Calculated properties

## ScZnIn2 in P4/mmm
DFT (r2SCAN) results
unit cell volume (4 atoms): 81.00 Å³

## RbTlNiBr4 in P21/m
r2SCAN+U+rVV10 results
conventional cell volume (14 atoms): 454.7 Å³
volume per atom: 32.48 Å³

## NaYAsBr in R3m
DFT (r2SCAN) results
volume of the conventional unit cell (hexagonal axes, 12 atoms): 326.6 Å³

## tetragonal LuSbTe in I4/mmm, no. 139
rev-vdW-DF2 results
unit cell volume: 331.0 Å³
number of formula units Z: 4
volume per atom: 27.59 Å³

## trigonal Ba2LaIn5As6 (barium lanthanum indium arsenide) in P3m1, no. 156
DFT (r2SCAN) results
volume of the conventional unit cell (14 atoms): 421.8 Å³
volume per atom: 30.13 Å³

## As2Te2Se in C2/m
r2SCAN+D4 results
cell volume (Z = 4): 561.6 Å³

## trigonal YCuTe2 (yttrium copper telluride) in P3m1, no. 156
DFT (r2SCAN) results
unit cell volume: 112.8 Å³
number of formula units Z: 1

## NaNb2Te4 in P3m1
optB86b-vdW results
unit cell volume (Z = 1): 188.9 Å³